Computed values

r²SCAN+rVV10 predicts that Bi3ScS6 (P21/m) (temperature: 300) has a lattice contribution to the thermal conductivity at room temperature, maximized over direction (Boltzmann equation, r2SCAN functional) of 1.94 W/(m K), an isotopically pure average lattice thermal conductivity at room temperature (r2SCAN, BTE) of 1.22 W/(m K), a proportion of heat-carrying phonon scattering due to four-phonon interactions in an r2SCAN BTE calculation at room temperature of 11.0 %, a Λ_50 at room temperature (phonon BTE, r2SCAN) of 8.2 nm, a lattice thermal conductivity κ_a at room temperature from r2SCAN BTE calculations of 0.62 W/(m K) and a b-axis lattice thermal conductivity at room temperature from the Boltzmann transport equation with r2SCAN of 1.94 W/(m K).

DFT-r2SCAN predicts that BaAl(BO3)F2 (P-62c) has a lattice contribution to the thermal conductivity at room temperature, maximized over direction (Boltzmann equation, r2SCAN functional) of 3.16 W/(m K).

DFT-r2SCAN gives GaAl3N4 (P-43m) (temperature: 300) a lattice contribution to the thermal conductivity at room temperature, maximized over direction (Boltzmann equation, r2SCAN functional) of 123.15 W/(m K), an isotopically pure average lattice thermal conductivity at room temperature (r2SCAN, BTE) of 128.97 W/(m K), a proportion of heat-carrying phonon scattering due to four-phonon interactions in an r2SCAN BTE calculation at room temperature of 2.0 %, a Λ_50 at room temperature (phonon BTE, r2SCAN) of 244.3 nm, a lattice thermal conductivity κ_a at room temperature from r2SCAN BTE calculations of 123.15 W/(m K) and a b-axis lattice thermal conductivity at room temperature from the Boltzmann transport equation with r2SCAN of 123.15 W/(m K).

DFT-r2SCAN predicts that Pb2O3 (Pnma) (temperature: 300) has a lattice contribution to the thermal conductivity at room temperature, maximized over direction (Boltzmann equation, r2SCAN functional) of 3.11 W/(m K), an isotopically pure average lattice thermal conductivity at room temperature (r2SCAN, BTE) of 1.91 W/(m K), a proportion of heat-carrying phonon scattering due to four-phonon interactions in an r2SCAN BTE calculation at room temperature of 14.5 %, a Λ_50 at room temperature (phonon BTE, r2SCAN) of 18.2 nm, a lattice thermal conductivity κ_a at room temperature from r2SCAN BTE calculations of 1.31 W/(m K) and a b-axis lattice thermal conductivity at room temperature from the Boltzmann transport equation with r2SCAN of 3.11 W/(m K).

DFT-r2SCAN predicts that ordered Ga1.75Al0.25O3 (P-1) has a lattice contribution to the thermal conductivity at room temperature, maximized over direction (Boltzmann equation, r2SCAN functional) of 16.11 W/(m K).

r²SCAN+rVV10 predicts that LaSc3Te6 (P21/m) has a lattice contribution to the thermal conductivity at room temperature, maximized over direction (Boltzmann equation, r2SCAN functional) of 2.69 W/(m K).

DFT-r2SCAN predicts that CsRbZrTe3 (P21/c) (temperature: 300) has a lattice contribution to the thermal conductivity at room temperature, maximized over direction (Boltzmann equation, r2SCAN functional) of 0.77 W/(m K), an isotopically pure average lattice thermal conductivity at room temperature (r2SCAN, BTE) of 0.42 W/(m K), a proportion of heat-carrying phonon scattering due to four-phonon interactions in an r2SCAN BTE calculation at room temperature of 14.8 %, a Λ_50 at room temperature (phonon BTE, r2SCAN) of 2.9 nm, a lattice thermal conductivity κ_a at room temperature from r2SCAN BTE calculations of 0.30 W/(m K) and a b-axis lattice thermal conductivity at room temperature from the Boltzmann transport equation with r2SCAN of 0.25 W/(m K).

r²SCAN+rVV10 gives CaPb4Te5 (I4/m) (temperature: 300) a lattice contribution to the thermal conductivity at room temperature, maximized over direction (Boltzmann equation, r2SCAN functional) of 1.69 W/(m K), an isotopically pure average lattice thermal conductivity at room temperature (r2SCAN, BTE) of 1.43 W/(m K), a proportion of heat-carrying phonon scattering due to four-phonon interactions in an r2SCAN BTE calculation at room temperature of 13.5 %, a Λ_50 at room temperature (phonon BTE, r2SCAN) of 17.4 nm, a lattice thermal conductivity κ_a at room temperature from r2SCAN BTE calculations of 1.30 W/(m K) and a b-axis lattice thermal conductivity at room temperature from the Boltzmann transport equation with r2SCAN of 1.30 W/(m K).